First-principles data

We ran r²SCAN + SOC on electrons in the conduction band of silver(I) hexafluoroarsenate (#148) and found that its Seebeck coefficient at 900 K (doping 1e+18 per cm³) is -577 μV/K, its Seebeck coefficient at 900 K (doping 1e+19 per cm³) is -380 μV/K and its Seebeck coefficient at 900 K (doping 1e+20 per cm³) is -192 μV/K.

When amorphous B33Si27Ti21Zr19 oxide is calculated with r²SCAN+rVV10 (remark: a learned potential made the glass), the density is 3.089 g/cm³, the Young's modulus is 68.908 GPa, the mean coordination of the cations is 4.343, the mean bond length is 1.762 Å and the formation energy is -3.006 eV/atom.

We ran r²SCAN+rVV10 on an orthorhombic Mo<sub>2</sub>C(111)/monoclinic As<sub>2</sub>Te<sub>3</sub>(201) junction and found that its shortest distance across is 2.47 Å and its interface dipole is -0.73 eV.

We ran r²SCAN+rVV10 with HSE06 band edges on the cubic Rb<sub>2</sub>Se(111)/monoclinic Nb<sub>2</sub>O<sub>5</sub>(100) interface and found that its valence offset (film less substrate) is 3.70 eV and its conduction offset (film less substrate) is 2.22 eV.

When YNbGe (#129) is calculated with r2SCAN, the volume is 21 Å³ per atom.

We ran r²SCAN+rVV10 on C<sub>14</sub>H<sub>13</sub>ClHgN<sub>4</sub>O<sub>3</sub> (#9) and found that its nearest neighbours (C–H) is 1.08 Å, its nearest neighbours (O–N) is 1.23 Å, its nearest neighbours (N–N) is 1.28 Å, its nearest neighbours (C–O) is 1.35 Å, its nearest neighbours (C–N) is 1.38 Å and its nearest neighbours (Hg–N) is 2.10 Å.

We ran r2SCAN on Rb<sub>2</sub>KTlI<sub>4</sub> (#10) and found that its r2SCAN gap without the coupling is 3.89 eV.

When CaAl2O(BO3)2 (R32) is calculated with r2SCAN, the electron density of states mass is 0.55 m_e, the effective density of conduction states at 300 K is 1e+19 per cm³, the distance to the next conduction band is 1.87 eV, the hole mass is 7.6 m_e, the hole density of states mass is 21 m_e and the effective density of valence states at 300 K is 2.4e+21 per cm³.

When Ba<sub>2</sub>CaB<sub>2</sub>S<sub>6</sub> (#12) is calculated with HSE06, the volume is 24 Å³ per atom.

We ran r2SCAN on SrCF (#12) and found that its electron Frohlich coupling is 4.03, its electron polaron binding is 193 meV, its electron polaron mass is 2.9 m_e, its hole Frohlich coupling is 14.8 and its mean longitudinal polar phonon is 45 meV.

When a sulfur atom occupying a selenium lattice site (S<sub>Se</sub>) in La<sub>6</sub>As<sub>3</sub>TeSe<sub>2</sub> (#2) (1 out of 6) is calculated with HSE06 (remark: doubtful: it includes the strain energy of another functional's geometry), the substitution energy is -0.1 eV.

When Ca<sub>3</sub>AgGa<sub>3</sub>Si<sub>2</sub> (#189) is calculated with r2SCAN, the mean Bader basin volume (Ca) is 13.7 Å³, the mean Bader basin volume (Ag) is 24.1 Å³, the mean Bader basin volume (Ga) is 21.0 Å³ and the mean Bader basin volume (Si) is 28.1 Å³.